Pb7Pt3 (Im-3m) by DFT (r2SCAN) -> magnetic moment 0.00 μB/formula unit
SbSiTe4 (P-3) by r2SCAN+rVV10 -> magnetic moment 0.00 μB/formula unit
PdNiYb2Sb2 (P-4m2) by mBEEF (remark: 4f moments left out) -> magnetic moment 0.00 μB/formula unit
Co3ZrGe3 (I4/mmm) by DFT (r2SCAN) (remark: the magnetic order is undecided) -> magnetic moment 0.9 μB/formula unit
MnPbO3 (P63/mmc) by DFT-PBE -> magnetic moment 0.00 μB/formula unit
Fe2Ca3O5 (Immm) by hybrid DFT (HSE06) (remark: another spin order may be lower) -> magnetic moment 8.0 μB/formula unit
MnGeO3 (R32) by hybrid DFT (HSE06) (remark: not the ground state) -> magnetic moment 5.0 μB/formula unit
NbSe2Br2 (P-1) by HSE06+D3 -> magnetic moment 0.00 μB/formula unit
Ca2BiO6As (Cmc21) by r2SCANh -> magnetic moment 0.00 μB/formula unit
K4PtNi (R-3m) by DFT-PBEsol -> magnetic moment 0.04 μB/formula unit
Ni5Cr (P4/mmm) by PBEsol+SOC (remark: another spin order may be lower) -> magnetic moment 1.94 μB/formula unit
Hg2AuIrRh2Y2 (Pmmm) by r2SCAN+rVV10 -> magnetic moment 0.00 μB/formula unit